{"compound": "Sc3In2Ga2N7 (scandium indium gallium nitride)", "space_group": "No. 160", "method": "HISS", "computed widest gap in the density of states around E_F [eV]": 3.503, "computed electronic gap between occupied and empty levels [eV]": 3.503}
{"compound": "Ta-Cu-Zn compound Ta2CuZn3", "space_group": "No. 194", "system": "(11-23) slab", "method": "DFT-r2SCAN", "surface energy per unit area [J/m²]": 2.28}